Computed values

1. barium silver hafnium fluoride BaAg$_2$HfF$_8$ (P2/m): r²SCAN Pugh's ratio B/G 2.93, longitudinal wave velocity 3.20 km s⁻¹, speed of sound (transverse waves) 1.55 km s⁻¹, average sound velocity 1.74 km s⁻¹, T$_{Debye}$ 205 K, minimum lattice thermal conductivity 0.55 W/m·K
2. Al$_2$As$_5$In$_6$N$_3$ (R3m): PBEsol electronic density of states near the Fermi level (within about 0.4 eV) 0.116 states/eV per atom
3. La4SbAsSe2 (P2/m): r2SCAN+rVV10 orbital-resolved DOS at E$_F$ for La 5d (eV⁻¹ per La atom) 0.59, orbital-resolved DOS at E$_F$ for La 4f (eV⁻¹ per La atom) 0.11, orbital-resolved DOS at E$_F$ for Sb 5s (eV⁻¹ per Sb atom) 0.001, orbital-resolved DOS at E$_F$ for Sb 5p (eV⁻¹ per Sb atom) 0.092, orbital-resolved DOS at E$_F$ for As 4s (eV⁻¹ per As atom) 0.002, orbital-resolved DOS at E$_F$ for As 4p (eV⁻¹ per As atom) 0.068
4. CdI2 (P-3m1), sheet, 4 layers: HSE06+D3 cleavage energy 0.14 J/m²